| Compound | Space group | Functional | Result |
|---|---|---|---|
| Ba2Nd2Cu2Ti2O11 | P4/mmm | r²SCAN | electron mass (in the ab plane) 0.68 m_e; electron mass (along c) 46 m_e |
| K3Li2HgF9 | P-3m1, trigonal | r²SCAN | calculated band gap 0.22 eV |